Simulation summary

crystal & space group & functional & remark & enthalpy of formation [eV atom⁻¹] \\
\hline
Au₅Sn₄ & I4/m & BEEF-vdW & doubtful: it includes the strain energy of another functional's geometry & 0.02 \\
AuSnBi & F-43m & RPA@r2SCAN & doubtful: it includes the strain energy of another functional's geometry & 0.02 \\